- Sc2Si4O11 (space group P-1), on the lattice of Al2Si4O11: r²SCAN+D3(BJ) lowest q = 0 optical phonon frequency ν_opt (minus sign if imaginary) -186.1 cm-1
- GeO (space group Imm2, orthorhombic), at p = 1 GPa: LDA lowest q = 0 optical phonon frequency ν_opt (minus sign if imaginary) 128.9 cm-1
- TaWMo2 (space group C2/m): PBEsol lowest q = 0 optical phonon frequency ν_opt (minus sign if imaginary) 133.5 cm-1, dimensionless electron–phonon coupling λ_el-ph 0.207, electron MFP at 300 K 23.21 nm
- Y₂SnTe₄ (space group C2/m, monoclinic): LDA lowest q = 0 optical phonon frequency ν_opt (minus sign if imaginary) 56.46 cm-1
- AuBrCl (space group P21/m): r²SCAN+D3(BJ) lowest q = 0 optical phonon frequency ν_opt (minus sign if imaginary) 16.13 cm-1
- ordered HgGaS₁.₅Se₀.₅ (space group Cm, monoclinic): rVV10 lowest q = 0 optical phonon frequency ν_opt (minus sign if imaginary) 28.77 cm-1
- CoNi₂Cd₃ (space group P4/mmm, tetragonal), constrained to the CoNi₂Ga₃ lattice: HSE06 lowest q = 0 optical phonon frequency ν_opt (minus sign if imaginary) 135.3 cm-1
- CdHg3Te4 (space group I-42m): LDA lowest q = 0 optical phonon frequency ν_opt (minus sign if imaginary) 21.37 cm-1
- ordered Ge₀.₃₇₅Si₀.₆₂₅ (space group R3m, rhombohedral), constrained to the Sn₃Si₅ lattice: r2SCAN lowest q = 0 optical phonon frequency ν_opt (minus sign if imaginary) 72.07 cm-1
- In₄Al₂NSbAs₄ (space group Pm, monoclinic), [100] axis strained by +1.5%, remaining dimensions unchanged: PET-MAD-S 1.6 (machine-learned potential) lowest q = 0 optical phonon frequency ν_opt (minus sign if imaginary) 34.75 cm-1
- MnFePtGa (space group F-43m), on the lattice of MnFeNiGa: PBEsol lowest q = 0 optical phonon frequency ν_opt (minus sign if imaginary) 226.8 cm-1
- Ba2BiTaO6 (space group C2/m), +2% uniaxial strain along [001], other dimensions held: r2SCAN lowest q = 0 optical phonon frequency ν_opt (minus sign if imaginary) 36.83 cm-1, ⟨ε_∞⟩ 5.155, polarization-averaged long-wavelength refractive index 2.270